Task: estimate the r2SCAN meta-GGA result for orthorhombic In3Sr2 (Cmce, #64).
Answer: calculated VBM–CBM gap 0.0 eV